Simulation summary

tetragonal Ca3ZnGa2 in P4/mmm, #123 / DFT (r2SCAN) / unit cell volume (6 atoms) 146.0 Å³
alpha-AlF3 in R-3c, #167 / r2SCAN+rVV10 / volume of the unit cell (hexagonal axes) 249.4 Å³ / number of atoms in the cell 24